Computed values

W3Mn8Al [P3m1]
functional: DFT (r2SCAN)
bulk modulus: 122 GPa

Ru3CoNiAl5 [P4mm], at 4 GPa
functional: DFT (r2SCAN)
change in volume: -1.876 %

Ga3AlAs4 [I-42m], (211)-oriented surface
functional: DFT (r2SCAN)
surface energy: 0.89 J/m²

Hf4MnRu3 [P4/mmm]
functional: r2SCAN + SOC
magnetic anisotropy constant: -0.071 MJ/m³

HfTaMo4 [Cmmm]
functional: r2SCAN+SOC
formation energy: -0.15 eV per atom

Ba(N3)Cl [P21/m]
functional: DFT (r2SCAN)
bulk over shear modulus: 2.01
longitudinal sound speed: 4.18 km/s
transverse sound speed: 2.29 km/s
mean sound speed: 2.55 km/s
Debye temperature: 282 K
minimum lattice thermal conductivity: 0.67 W/(m K)

Hf2TiNi4Sb4 [I-42m], free holes
functional: HSE06 + SOC
highest power factor over relaxation time (with a coefficient of at least 100 microvolt per K, 300 K): 9.5 ×10¹⁰ W/(m K² s)

aluminum antimonide [P42/mnm]
functional: DFT (PBEsol)
lowest optical phonon at the zone centre (negative if imaginary): 11.86 cm⁻¹